DFT results

Calculations on Hf2Pd4In3 (P-3m1) with r²SCAN yield a shortest Hf–Pd bond length of 2.75 angstrom and a shortest Pd–In bond length of 2.76 angstrom.
With r2SCAN with HSE06 band edges, we obtain for the Li_Mg defect in Mg3WO6 (R-3) (in the growth environment that most promotes this defect) a defect formation energy with EF halfway between the VBM and CBM of 0.53 eV.
With r2SCAN+rVV10, we obtain for Ba2Ni2Ga (R-3m) a mean atoms-in-molecules (AIM) charge on Ba of 0.74 e, a mean atoms-in-molecules (AIM) charge on Ni of -0.59 e and a mean atoms-in-molecules (AIM) charge on Ga of -0.18 e.
With WC, we obtain for SrLaAgAl (F-43m) a DOS within ~0.2 eV of EF of 0.737 states/eV per atom and an average electron speed at the Fermi level of 4.014 10⁵ m/s.